{"compound": "hexagonal neodymium scandate (NdScO₃)", "space_group": "P6₃cm", "method": "DFT (r2SCAN)", "remark": "4f moments left out", "magnetic moment [μB/formula unit]": 0.00}
{"compound": "tetragonal GeO₂₅Ta₈Te", "space_group": "I4̄", "method": "hybrid DFT (HSE06)", "total magnetic moment [μB per formula unit]": 0.00}